DFT results

Calculations on holes in the valence band of wurtzite-stannite Cu$_{2}$HgSiS$_{4}$ with HSE06 with spin–orbit coupling yield a thermoelectric power (TEP) at 900 K with doping of 1e+18 per cubic centimetre of 742 μV K⁻¹, a thermoelectric power (TEP) at 900 K with doping of 1e+19 per cubic centimetre of 544 μV K⁻¹, a thermoelectric power (TEP) at 900 K with doping of 1e+20 per cubic centimetre of 348 μV K⁻¹ and a thermoelectric power (TEP) at 900 K with doping of 1e+21 per cubic centimetre of 171 μV K⁻¹.
Calculations on holes in the valence band of elpasolite K$_{2}$LiAlF$_{6}$ with HSE06 with spin–orbit coupling yield a thermoelectric power (TEP) at 900 K with doping of 1e+18 per cubic centimetre of 897 μV K⁻¹, a thermoelectric power (TEP) at 900 K with doping of 1e+19 per cubic centimetre of 698 μV K⁻¹, a thermoelectric power (TEP) at 900 K with doping of 1e+20 per cubic centimetre of 500 μV K⁻¹ and a thermoelectric power (TEP) at 900 K with doping of 1e+21 per cubic centimetre of 301 μV K⁻¹.